Simulation summary

formula, system, theory, remark, "complex binding energy (EF at the VBM, > 0 is attractive) [eV]"
hafnon (HfSiO4), titanium–boron defect pair (Ti_Hf–B_Si), HSE, the host may rearrange around B_Si–Ti_Hf(+2), 0.37